Simulation summary

RPA, on RPBE's structures predicts that the Ti₆GaC₄(001) surface [Cmcm, No. 63] has an adsorption energy of CO in the RPA of -1.71 eV.